DFT results

With DFT-HSE06, we obtain for YCdTiO4F [Pnma] a magnetic moment of 0.00 μB/formula unit.